DFT results

| Compound | Space group | Functional | Bulk elastic modulus [GPa] |
|---|---|---|---|
| Ti$_6$Pt$_5$Ga | C2/m, #12 | DFT-r2SCAN | 192 |
| MnOsAl4 | P4/mmm | DFT-r2SCAN | 152 |
| Y$_3$InO | Pm$\bar{3}$m, #221 | DFT-r2SCAN | 87 |
| RhInGa$_2$ | Cmcm, #63 | DFT-r2SCAN | 107 |
| Sn$_3$PS$_4$F$_3$ | R3, #146 | DFT-r2SCAN | 10 |
| Sc2AgAl3 | Fmmm | DFT-r2SCAN | 90 |
| SnTe$_5$ | P2/m, #10 | r2SCAN+U+rVV10 | 39 |
| NiZnAs | Pmn2$_1$, #31 | PET-OMat-S (machine-learned potential) | 98 |